Calculated properties

With r2SCAN + spin-orbit coupling, we obtain for As3 Ga5 S3 (Pmm2) a n_i at 900 K of 9.3e+15 cm^-3. Calculations on As1 Ga3 Se3 (Cm) with r2SCAN + spin-orbit coupling (remark: The undoped crystal's own electrons and holes change the coefficient by 10 μV/K or more up to 10¹⁸ per cm³ at 900 K, and the second set's often at heavier doping and lower temperature too. Those values hang on the gap, and on giving electrons and holes the same relaxation time. r2SCAN usually makes a gap too narrow. HSE06 gives these bands a gap of 1.31 eV) yield a n_i at 600 K of 1.2e+16 cm^-3 and a n_i at 900 K of 3.2e+17 cm^-3. With r2SCAN + spin-orbit coupling, we obtain for Ba3 Bi2 O6 (I4/mmm) (remark: The undoped crystal's own electrons and holes change the coefficient by 10 μV/K or more up to 10¹⁸ per cm³ at 600 K and up to 10¹⁹ at 900 K, and the second set's often at heavier doping and lower temperature too. Those values hang on the gap, and on giving electrons and holes the same relaxation time. r2SCAN usually makes a gap too narrow. HSE06 gives these bands a gap of 1.00 eV) a n_i at 600 K of 2e+17 cm^-3 and a n_i at 900 K of 2.7e+18 cm^-3. With HSE06 + spin-orbit coupling, we obtain for Bi2 O6 Pd1 Zn1 (R3) a n_i at 900 K of 6.9e+15 cm^-3. Calculations on 2H-GaSb with HSE06 + spin-orbit coupling yield a n_i at 300 K of 1.5e+14 cm^-3, a n_i at 600 K of 6.7e+16 cm^-3 and a n_i at 900 K of 8e+17 cm^-3. With r2SCAN + spin-orbit coupling, we obtain for half-Heusler LuNiSb (remark: The undoped crystal's own electrons and holes change the coefficient by 10 μV/K or more up to 10¹⁸ per cm³ at 300 K, up to 10¹⁹ at 600 K and up to 10²⁰ at 900 K, and the second set's often at heavier doping and lower temperature too. Those values hang on the gap, and on giving electrons and holes the same relaxation time. HSE06 gives these bands a gap of 0.31 eV) a n_i at 300 K of 1.4e+17 cm^-3, a n_i at 600 K of 6.7e+18 cm^-3 and a n_i at 900 K of 3.1e+19 cm^-3. Calculations on O6 Rh1 Sb1 Sn1 (P42nm) with r2SCAN + spin-orbit coupling (remark: The undoped crystal's own electrons and holes change the coefficient by 10 μV/K or more up to 10¹⁸ per cm³ at 900 K, and the second set's often at heavier doping and lower temperature too. Those values hang on the gap, and on giving electrons and holes the same relaxation time. r2SCAN usually makes a gap too narrow. HSE06 gives these bands a gap of 2.65 eV; The holes are so heavy that they may hop rather than move in bands, which the calculation assumes) yield a n_i at 900 K of 1.5e+17 cm^-3.